hybrid DFT (HSE06) gives orthorhombic SrH₂ a highest Γ-point phonon frequency without LO–TO splitting (HSE06) of 1071 cm⁻¹, a Raman scattering efficiency of the strongest peak above 50 cm⁻¹ (HSE06) of 100.9 10⁻⁹ per cm and steradian, a total Raman scattering efficiency above 50 cm⁻¹ (HSE06, LO modes excluded) of 270.1 10⁻⁹ per cm and steradian, an area of the most intense Raman band as a percentage of the total spectral area (HSE06) of 37 % and a wavenumber of the most intense Raman band calculated with HSE06 of 681 cm⁻¹.